DFT results

Task: estimate the r2SCAN meta-GGA result for W$_3$OsC$_2$ (tungsten osmium carbide) (P$\bar{6}$m2).
Answer: unit cell volume 71.88 Å³ and number of atoms in the cell 6

Q: What does BEEF-vdW give for Ir$_4$Ni intermetallic (R$\bar{3}$m)?
A: The volume of the unit cell (hexagonal axes, 15 atoms) is 210.5 Å³.

Task: estimate the r2SCAN meta-GGA result for Bi3O5 (C2/m).
Answer: unit cell volume 259.5 Å³ and number of atoms in the cell 16

Q: What does GGA-PBE give for ZrSiC$_2$ (P6$_3$mc)?
A: The conventional cell volume is 107.9 Å³ and the number of formula units Z is 2.

Task: estimate the r²SCAN+rVV10 result for Ni2S (Cmcm).
Answer: cell volume V 168.5 Å³, number of formula units Z 4 and volume per atom 14.04 Å³

Task: estimate the r2SCAN meta-GGA result for CdTe$_2$ (cadmium telluride) (Pa$\bar{3}$).
Answer: unit-cell volume (Z = 4) 377.2 Å³ and volume per atom 31.43 Å³

Task: estimate the r2SCAN meta-GGA result for Sn2GeSiO8 (Cmm2).
Answer: cell volume V 245.4 Å³, number of formula units Z 2 and volume per atom 10.22 Å³

Task: estimate the PET-OMat-S (machine-learned potential) result for LaYBi$_2$ intermetallic (R$\bar{3}$m).
Answer: unit cell volume (hexagonal axes) 412.5 Å³ and number of atoms in the cell 12

Q: What does SevenNet-l3i5 (machine-learned potential) give for ordered Ba$_{0.5}$Sr$_{0.5}$TiO$_3$ (R3m)?
A: The cell volume (hexagonal axes) is 388.6 Å³ and the number of atoms in the cell is 30.

Task: estimate the HSE06+D3 result for Cu$_2$HgIn$_2$S$_5$ (copper mercury indium sulfide) (Cm).
Answer: unit cell volume (20 atoms) 428.8 Å³ and volume per atom 21.44 Å³

Q: What does r²SCAN+rVV10 give for SnMgSe$_2$ (tin magnesium selenide) (P6$_3$mc)?
A: The cell volume (8 atoms) is 225.2 Å³.

Q: What does SevenNet-0+D3(BJ) (machine-learned potential) give for W$_4$Se$_5$Te$_3$ (P3m1)?
A: The unit cell volume is 260.5 Å³ and the number of formula units Z is 1.